NaTa3N5 (Cmcm), p-type carriers by r2SCAN + spin-orbit coupling (remark: The undoped crystal's own electrons and holes change the coefficient by 10 μV/K or more up to 10²¹ per cm³ at 300 K, up to 10²¹ at 600 K and up to 10²¹ at 900 K, and the second set's often at heavier doping and lower temperature too. Those values hang on the overlap, and on giving electrons and holes the same relaxation time. r2SCAN can close a real gap. HSE06 gives these bands no gap) -> S at carrier concentration 1e+18 cm⁻³ and T = 600 K 9 μV K⁻¹, S at carrier concentration 1e+19 cm⁻³ and T = 600 K 9 μV K⁻¹, S at carrier concentration 1e+20 cm⁻³ and T = 600 K 8 μV K⁻¹, S at carrier concentration 1e+21 cm⁻³ and T = 600 K 2 μV K⁻¹
YScO2S (P4mm), at 300 K by DFT-r2SCAN -> single-grain lattice thermal conductivity κ_l (a axis, 100 nm grain) 11 W m-1 K-1, lattice thermal conductivity along the b axis within a single 100 nm grain 11 W m-1 K-1, single-grain lattice thermal conductivity κ_l (c axis, 100 nm grain) 4.5 W m-1 K-1
CH3O3PSn (P21/c) by r2SCAN+rVV10 -> B/G 1.53, longitudinal elastic wave velocity (v_l) 3.26 km s⁻¹, speed of sound (transverse waves) 1.93 km s⁻¹, average acoustic velocity 2.14 km s⁻¹, Debye temperature T_D 276 K, κ_ph,min 0.74 W m-1 K-1
CrMoS4 (P-6m2), at 300 K by r2SCAN+rVV10 -> frequency at which the normalised accumulated lattice thermal conductivity for 100 nm crystallites reaches 50% 123 cm-1, frequency at which the normalised accumulated lattice thermal conductivity for 100 nm crystallites reaches 90% 191 cm-1